MoZr$_{3}$ (Imm2, No. 44)
functional: r2SCAN
Fermi-level DOS projected onto Zr 4d orbitals (per eV per Zr atom): 0.70
Fermi-level DOS projected onto Mo 4d orbitals (per eV per Mo atom): 0.70